Pd3AgAu4 [C2/m] by r²SCAN => width of hyperbolic range 0.00 eV, mean interband ε2 from 800 to 2500 nm 28
Zr2Nb2Ru [I4/mmm] by r²SCAN => width of hyperbolic range 0.00 eV, mean interband ε2 from 800 to 2500 nm 48
AlCa2La [P4mm, no. 99] by r²SCAN => width of hyperbolic range 0.00 eV, mean interband ε2 from 800 to 2500 nm 48
Au3Pd [Pmmn, no. 59] by r²SCAN => width of hyperbolic range 0.00 eV, mean interband ε2 from 800 to 2500 nm 14
La2PdPt3Si4 [P-4m2, no. 115] by r²SCAN => width of hyperbolic range 0.00 eV, mean interband ε2 from 800 to 2500 nm 32
Mg4Ag3In2 [C2/m] by r²SCAN => width of hyperbolic range 0.00 eV, mean interband ε2 from 800 to 2500 nm 57
Ga2Mg3 [P4/mbm, no. 127] by r²SCAN => width of hyperbolic range 0.00 eV, mean interband ε2 from 800 to 2500 nm 42
Ti2Cr3Si [R-3m] by r²SCAN => width of hyperbolic range 0.00 eV, mean interband ε2 from 800 to 2500 nm 42